Computed values

Within rVV10, trigonal Mg2H2O3 (space group No. 164) (-3% strain applied along the [11-20] axis) is found to have a lowest optical phonon at the zone centre (negative if imaginary) of 139.5 cm⁻¹.